First-principles data

compound	space group	functional	result
Pt2NiMg8	Immm	r²SCAN	unit cell volume (Z = 2) 393.1 Å³
MoTiSr2O6	P21/c	r2SCAN+U	volume of the unit cell 248.0 Å³; number of atoms in the cell 20; volume per atom 12.40 Å³